{"formula": "tetragonal ScNi4As2", "sg": "P42/mnm", "xc": "PBEsol+DMFT at 600 K with a fixed double counting", "relative DMFT spectral weight of the magnetic ions at the poorer gap edge (taken as 0 for no gap or a gap set by a wide band) [%]": 0.00, "electronic heat capacity coefficient by DMFT [mJ/(mol K²)]": 12.25}